Calculated properties

r2SCAN predicts that the titanium tantalum selenide TiTa2Se4 in C2/m, no. 12 has a second-order elastic constant C44 of 67.4 GPa, a second-order elastic constant C55 of 52.8 GPa, a second-order elastic constant C66 of 49.2 GPa, a second-order elastic constant C15 of -11.8 GPa, a second-order elastic constant C25 of 18.9 GPa and a second-order elastic constant C35 of 4.4 GPa.
r2SCAN+U predicts that the manganese indium vanadium fluoride MnInVF6 in C2, no. 5 has a second-order elastic constant C44 of 10.0 GPa, a second-order elastic constant C55 of 9.3 GPa, a second-order elastic constant C66 of 11.6 GPa, a second-order elastic constant C15 of 3.1 GPa, a second-order elastic constant C25 of -4.3 GPa and a second-order elastic constant C35 of -0.6 GPa.
r2SCAN predicts that BaAl2GeS6 in P1 has a second-order elastic constant C24 of 4.4 GPa, a second-order elastic constant C25 of 2.2 GPa, a second-order elastic constant C26 of -8.9 GPa, a second-order elastic constant C34 of -3.3 GPa, a second-order elastic constant C35 of 6.0 GPa and a second-order elastic constant C36 of 1.7 GPa.
r2SCAN predicts that the gallium aluminum phosphide GaAlP2 in P-4m2, no. 115 has a second-order elastic constant C11 of 172 GPa, a second-order elastic constant C12 of 31.8 GPa, a second-order elastic constant C13 of 63.9 GPa, a second-order elastic constant C33 of 139 GPa, a second-order elastic constant C44 of 69.3 GPa and a second-order elastic constant C66 of 37.7 GPa.
r2SCAN+rVV10 predicts that RbSb2F7 in P21/c has a second-order elastic constant C44 of 17.5 GPa, a second-order elastic constant C55 of 6.0 GPa, a second-order elastic constant C66 of 14.9 GPa, a second-order elastic constant C15 of 5.2 GPa, a second-order elastic constant C25 of 4.0 GPa and a second-order elastic constant C35 of -1.5 GPa.
r2SCAN+U predicts that TiV5(PO4)6 in P1, no. 1 has a second-order elastic constant C11 of 216 GPa, a second-order elastic constant C12 of 117 GPa, a second-order elastic constant C13 of 112 GPa, a second-order elastic constant C22 of 224 GPa, a second-order elastic constant C23 of 119 GPa and a second-order elastic constant C33 of 236 GPa.
r2SCAN and HSE06 gives the calcium ruthenium oxide Ca4Ru6O19 in I23, no. 197 a second-order elastic constant C11 of 211 GPa, a second-order elastic constant C12 of 54.6 GPa and a second-order elastic constant C44 of 21.2 GPa.
r2SCAN+rVV10 predicts that C12H12CdCl2N2 in C2/c has a second-order elastic constant C11 of 22.1 GPa, a second-order elastic constant C12 of 8.3 GPa, a second-order elastic constant C13 of 13.4 GPa, a second-order elastic constant C22 of 37.3 GPa, a second-order elastic constant C23 of 9.4 GPa and a second-order elastic constant C33 of 21.1 GPa.
r2SCAN predicts that intermetallic MgIn in Pmma, no. 51 has a second-order elastic constant C44 of 14.3 GPa, a second-order elastic constant C55 of 4.2 GPa and a second-order elastic constant C66 of 9.5 GPa.
r2SCAN gives the silver chromium titanium sulfide AgCrTiS4 in Cm, no. 8 a second-order elastic constant C46 of -10.6 GPa.
r2SCAN+rVV10 predicts that C5H11Cl2O3V in P-1, no. 2 has a second-order elastic constant C24 of 0.1 GPa, a second-order elastic constant C25 of 1.5 GPa, a second-order elastic constant C26 of 0.7 GPa, a second-order elastic constant C34 of -1.3 GPa, a second-order elastic constant C35 of -3.0 GPa and a second-order elastic constant C36 of 0.6 GPa.
r2SCAN gives CaSnO3 in Pnma a second-order elastic constant C44 of 80.7 GPa, a second-order elastic constant C55 of 90.8 GPa and a second-order elastic constant C66 of 99.4 GPa.
r2SCAN+U predicts that the lanthanum manganese chromium oxide La2MnCrO6 in P-1, no. 2 has a second-order elastic constant C24 of -0.8 GPa, a second-order elastic constant C25 of -3.0 GPa, a second-order elastic constant C26 of -12.6 GPa, a second-order elastic constant C34 of -6.1 GPa, a second-order elastic constant C35 of 4.4 GPa and a second-order elastic constant C36 of -7.8 GPa.
r2SCAN gives intermetallic Ca2PtZn2 in C2/m, no. 12 a second-order elastic constant C44 of 23.7 GPa, a second-order elastic constant C55 of 18.4 GPa, a second-order elastic constant C66 of 22.1 GPa, a second-order elastic constant C15 of -7.4 GPa, a second-order elastic constant C25 of 6.9 GPa and a second-order elastic constant C35 of -5.3 GPa.
r2SCAN+U gives FeTi2O2(PO4)2 in P21/c, no. 14 a second-order elastic constant C11 of 221 GPa, a second-order elastic constant C12 of 76.7 GPa, a second-order elastic constant C13 of 90.5 GPa, a second-order elastic constant C22 of 143 GPa, a second-order elastic constant C23 of 61.2 GPa and a second-order elastic constant C33 of 155 GPa.
r2SCAN gives Ag2Mg2SeO6 in C2/m a second-order elastic constant C46 of 0.3 GPa.